Calculated properties

PBEsol run on hexagonal GdCl3 finished: conventional cell volume (Z = 2) = 187.6 Å³, volume per atom = 23.45 Å³
r2SCAN+U+rVV10 run on RbCoMnCl6 (P1) finished: cell volume (9 atoms) = 247.7 Å³, volume per atom = 27.52 Å³
MACE-MPA-0+D3(BJ) (machine-learned potential) run on ZnScGaO4 (Imma) finished: cell volume (28 atoms) = 318.2 Å³
vdW-DF-C09 run on cubic perovskite SrFeO3 (Pm-3m) finished: unit cell volume = 54.66 Å³, number of atoms in the cell = 5, volume per atom = 10.93 Å³
rev-vdW-DF2 run on Hg3S2O7 (C2/c) finished: cell volume V (48 atoms) = 812.6 Å³, volume per atom = 16.93 Å³
r2SCAN run on Li20Al4H7F25 (R3) finished: conventional cell volume (hexagonal axes) = 1594 Å³, number of formula units Z = 3, volume per atom = 9.490 Å³
r2SCAN run on Al2AgCu5 (P4/mmm) finished: volume of the conventional unit cell = 102.9 Å³, number of atoms in the cell = 8
r2SCAN run on Fe6PtPd (Cm) (remark: doubtful: it relaxed to a cell whose proportions differ from the given one's by over 8%) finished: unit cell volume (Z = 6) = 626.0 Å³, volume per atom = 13.04 Å³
HSE06+D3 run on Be3I4Br2 (Pna2_1) finished: unit-cell volume = 1094 Å³, number of atoms in the cell = 36
LDA run on InSbSeTe2 (R3m) finished: volume of the conventional unit cell (hexagonal axes, 30 atoms) = 860.3 Å³
r2SCAN run on CdHg3Zn4Se8 (P3m1) finished: cell volume (16 atoms) = 414.7 Å³, volume per atom = 25.92 Å³
MS-B86bl run on ZrCoNiZn (F-43m) finished: unit cell volume = 218.8 Å³, number of atoms in the cell = 16, volume per atom = 13.68 Å³